First-principles data

crystal, symmetry, system, theory, remark, net spin moment of the cell [μB], largest spin moment on one atom [μB]
cubic double perovskite NbAlSr2O6, -, "Sc_{Nb}, sublattice concentration 1/4", TM, "doubtful: the moment doesn't fit the electron count, so bands are partly filled on this k-mesh", 1.332, 0.105
W2Ba3O9, "R-3c, #167", "Zn_{W}, sublattice concentration 1/4", r2SCAN, -, 4, 0.740
VInMg2O6, "R3, #146", "neutral vanadium-on-indium antisite, simulation box of 40 atoms", PBEsol, -, 1.999, 0.443
ZnCdMg2Te4, "I-42m, #121", "V_{Zn}⁰, simulation box of 32 atoms", r2SCAN, doubtful, 0.476, 0.100